Calculated properties

We ran r2SCAN on RbNaSiF6 (F-43m) and found that its volume of the unit cell (36 atoms) is 527.0 Å³.